{"formula": "AgGaTe2", "sg": "P-4m2, #115", "xc": "r2SCAN+rVV10", "states at Fermi level with spin-orbit coupling [per eV per atom]": 0.006}
{"formula": "MAX-phase Ti2AlN(0001) on cubic Li3Sb(110), coincidence cell 4", "xc": "r2SCAN+rVV10", "shortest distance across [Å]": 2.71, "interface dipole [eV]": 1.52}